Calculated properties

## Rb2YScS4 (P-3m1, trigonal)
r2SCAN results
density: 3.474 g/cm3
average distance from each atom to its closest neighbor: 2.849 Å
a: 3.959 Å
lattice parameter c: 15.25 Å
average Rb-site bond length (6 nearest neighbors): 3.297 Å

## amorphous silicon germanium oxide (Ge/(Si+Ge) = 0.15)
r²SCAN+rVV10 results
remark: a learned potential made the glass; the cells have voids
density: 2.48 g/cm3

## NiGaO3 (P-1, triclinic)
r²SCAN+U results
density: 5.73 g/cm3
energy above the convex hull of competing phases: 90 meV/atom

## SrLaInO4 (Pca21, orthorhombic)
r2SCAN results
density: 6.15 g/cm3
energy above the convex hull of competing phases: 35 meV/atom
cohesive energy (E_coh): 5.61 eV per atom

## BaSnO2 (Pmmn, orthorhombic)
HSE06 results
remark: doubtful: two programs disagree under PBEsol
density: 4.842 g/cm3

## BiInSe2 (R-3m, rhombohedral)
HSE06 results
density: 6.89 g/cm3
energy above the convex hull of competing phases: 114 meV/atom

## LaCu2AlSn (P4/nmm)
r2SCAN results
density: 6.84 g/cm3

## Er2Sn2O7 (erbium stannate) (Fd-3m, cubic)
r2SCAN results
density: 8.24 g/cm3
energy above the convex hull of competing phases: -45 meV/atom